First-principles data

Ru5Pt4Mn (P4/mmm); HSE (remark: not the ground state; doubtful); cell volume V 136.5 Å³; number of atoms in the cell 10
Ir3MgN (Pm-3m); GGA-PBE; cell volume V (Z = 1) 68.81 Å³